DFT results

Compound & Space group & Functional & Mean density of states in a window of roughly ±0.2 eV centred on E$_F$ [states/eV per atom] & Average Fermi velocity [10⁵ m/s] \\
\hline
purple plague (Al$_2$Au) & No. 225 & LDA (VWN) & 0.304 & 10.86 \\